Computed values

According to r2SCAN meta-GGA, Sr2RuNbO6 [I4/m] has a crystallographic density Dx of 6.15 g cm⁻³, a formation energy ΔEcp relative to the most competing phases of 7 meV atom⁻¹, a cohesive energy Ec of 6.03 eV per atom and an electronic density of states at the Fermi level N(EF) of 0.27 per eV per atom.